Calculated properties

1. BiSb2Sc8 [C2/m, monoclinic]: DFT (r2SCAN) cell volume 517.9 Å³, number of atoms in the cell 22
2. CS4Sc8 [R-3m, rhombohedral]: DFT (r2SCAN) cell volume (hexagonal axes, Z = 3) 742.2 Å³
3. Pd3Te2 [R32, rhombohedral]: DFT (r2SCAN) cell volume (hexagonal axes, 15 atoms) 322.4 Å³
4. hexagonal FeGe [P6/mmm]: DFT (r2SCAN) cell volume 87.96 Å³, number of atoms in the cell 6
5. ErMgTl [P-62m]: DFT (r2SCAN) cell volume (Z = 3) 221.2 Å³
6. SnGeO4 [I-4m2]: DFT (PBEsol) cell volume 146.1 Å³, number of atoms in the cell 12
7. Al4As3P [P-43m]: MACE-MPA-0+D3(BJ) (machine-learned potential) cell volume (8 atoms) 176.4 Å³, volume per atom 22.05 Å³
8. PbTi2SnO6 [Amm2]: mBEEF cell volume 280.7 Å³, number of atoms in the cell 20
9. Mg2SnGeN4 [Pc]: DFT (PBEsol) cell volume 205.2 Å³, number of formula units Z 2, volume per atom 12.82 Å³
10. AgF8K4Rb3 [C2/m, monoclinic]: DFT (r2SCAN) cell volume (32 atoms) 624.6 Å³
11. Ti7Al4Bi2 [P21/m]: DFT (r2SCAN) cell volume (26 atoms) 493.0 Å³
12. ordered Hf0.5Zr0.5Se1.75Te0.25 [Pm, monoclinic]: BEEF-vdW cell volume 341.0 Å³, number of atoms in the cell 12